Within HSE06, W_Nb in KCu2NbSe4 (Ama2) is found to have a (+/0) CTL above the VBM of 1.45 eV, a (+/0) CTL below the CBM of 0.76 eV, a (0/-) CTL above the VBM of 2.13 eV and a (0/-) CTL below the CBM of 0.08 eV.
Within r2SCAN+rVV10 with HSE06 band edges, H_i in In3AsSe6 (P-1) is found to have a (+/-) CTL above the VBM of 1.15 eV and a (+/-) CTL below the CBM of 0.26 eV.
Tb_Ba in Ba2Si5N8 (Pmn21) (2a (0, 0.14, 0.37)) was studied in HSE06 (remark: further charges may be stable; 4f levels left out), where its (+/0) CTL above the VBM equals 3.51 eV and its (+/0) CTL below the CBM equals 0.62 eV.
Within HSE06, interstitial H in Cu2CdSiS4 (Pmn21) is found to have a (+/-) CTL above the VBM of 1.25 eV and a (+/-) CTL below the CBM of 1.09 eV.
Ca vacancy in Ca2LaNbO6 (Pc) (site 2a at 0.23 0.25 0.75) was studied in HSE06 (remark: further charges may be stable), where its (4+/2+) CTL above the VBM equals 0.99 eV, its (4+/2+) CTL below the CBM equals 4.11 eV, its (2+/2-) CTL above the VBM equals 1.33 eV and its (2+/2-) CTL below the CBM equals 3.77 eV.
Mg_Sc in Sr3ScP3 (P21/c) was studied in r2SCAN+rVV10 with HSE06 band edges, where its (3+/0) CTL above the VBM equals 0.30 eV, its (3+/0) CTL below the CBM equals 2.05 eV, its (0/-) CTL above the VBM equals 0.58 eV and its (0/-) CTL below the CBM equals 1.76 eV.
Within HSE06, S_Si in Ag10Si3S11 (P-1) (site multiplicity 2, Wyckoff letter i, coordinates 0.3, 0.51, 0.3) is found to have a (0/-) CTL above the VBM of 0.73 eV and a (0/-) CTL below the CBM of 1.28 eV.
Within PBE0, La on Zr's site next to Ti on Hf's site in HfZrO4 (Pc) (an ordered alloy) (remark: the host may rearrange around La_Zr–Ti_Hf(+1)) is found to have a (+/0) CTL above the VBM of 0.99 eV.
Within HSE06, O_F in Sn5(BF4)F9 (P21/c) (Wyckoff 4e, x = 0.36, y = 0.64, z = 0.61) is found to have a (+/-) CTL above the VBM of 1.96 eV and a (+/-) CTL below the CBM of 2.96 eV.
V_N in Sr2O(CN2) (R-3m) was studied in r2SCAN with HSE06 band edges (remark: further charges may be stable), where its (+/0) CTL above the VBM equals 3.86 eV, its (+/0) CTL below the CBM equals 1.05 eV, its (0/-) CTL above the VBM equals 4.41 eV, its (0/-) CTL below the CBM equals 0.50 eV, its (-/3-) CTL above the VBM equals 4.88 eV and its (-/3-) CTL below the CBM equals 0.03 eV.
F_O in M'-yttrium tantalate (P2/c) (4g (0.25, 0.08, 0.6)) was studied in r2SCAN with HSE06 band edges (remark: further charges may be stable), where its (+/0) CTL above the VBM equals 4.45 eV and its (+/0) CTL below the CBM equals 1.22 eV.
Within r2SCAN with HSE06 band edges, W_Sr in Sr3WN4 (Pmn21) (site multiplicity 4, Wyckoff letter b, coordinates 0.24, 0.33, 0.5) is found to have a (4+/3+) CTL above the VBM of 1.18 eV, a (4+/3+) CTL below the CBM of 1.95 eV, a (3+/2+) CTL above the VBM of 1.38 eV, a (3+/2+) CTL below the CBM of 1.75 eV, a (2+/+) CTL above the VBM of 2.17 eV and a (2+/+) CTL below the CBM of 0.96 eV.
Within r2SCAN with HSE06 band edges, F_i in PbFCl-type NdSF (remark: 4f levels left out) is found to have a (+/-) CTL above the VBM of 1.64 eV and a (+/-) CTL below the CBM of 0.52 eV.
Within r2SCAN, holes trapped by the film itself in La2O3 glass (site-averaged) (remark: the same calculation in HSE06 failed its lab check; a learned potential made the glass) is found to have a (2+/+) CTL above the VBM of 0.80 eV, a (+/0) CTL above the VBM of 0.21 eV and a (2+/0) CTL above the VBM of 0.51 eV.
Si on Al's site in chalcopyrite CuAlS2 (I-42d) was studied in DD-RSH-CAM, where its (+/-) CTL above the VBM equals 3.03 eV and its (+/-) CTL below the CBM equals 0.91 eV.
Within r2SCAN+rVV10 with HSE06 band edges, Sn_As in orthorhombic silicon diarsenide (Wyck. 4h, x/a = 0.1, y/b = 0.61, z/c = 0.5) is found to have a (0/-) CTL above the VBM of 0.54 eV and a (0/-) CTL below the CBM of 0.96 eV.